| formula | symmetry | theory | result |
|---|---|---|---|
| CaIrGe2 | Cmcm | r²SCAN | nearest-neighbour bond length d(Ir–Ge) 2.55 Å; nearest-neighbour bond length d(Ca–Ir) 2.96 Å |
| HgS | I-43m | r²SCAN+rVV10 | nearest-neighbour bond length d(Hg–S) 2.40 Å |
| TiNb2Ga2 | P4/mbm | r²SCAN | first-neighbor distance r(Ga–Ga) 2.48 Å; nearest-neighbour bond length d(Nb–Ga) 2.61 Å; nearest-neighbour bond length d(Ti–Ga) 2.71 Å |
| NiPtZn2 | Fm-3m | r²SCAN | nearest-neighbour bond length d(Ni–Zn) 2.57 Å; nearest-neighbour bond length d(Pt–Zn) 2.57 Å |
| KAgAuBr6 | P1 | r²SCAN+rVV10 | nearest-neighbour bond length d(Au–Br) 2.43 Å; nearest-neighbour bond length d(Ag–Br) 2.52 Å; nearest-neighbour bond length d(K–Br) 3.19 Å |
| LiAc2MnO6 | Fm-3m | r²SCAN+U | nearest-neighbour bond length d(Mn–O) 1.88 Å; nearest-neighbour bond length d(Li–O) 2.02 Å; nearest-neighbour bond length d(Ac–O) 2.76 Å |
| Ba2AlTaS6 | R-3m | r²SCAN | nearest-neighbour bond length d(Al–S) 2.39 Å; nearest-neighbour bond length d(Ta–S) 2.43 Å; nearest-neighbour bond length d(Ba–S) 3.42 Å |
| Ni14CuGa | Amm2 | r²SCAN | nearest-neighbour bond length d(Ni–Ga) 2.46 Å; first-neighbor distance r(Ni–Ni) 2.46 Å; nearest-neighbour bond length d(Ni–Cu) 2.47 Å |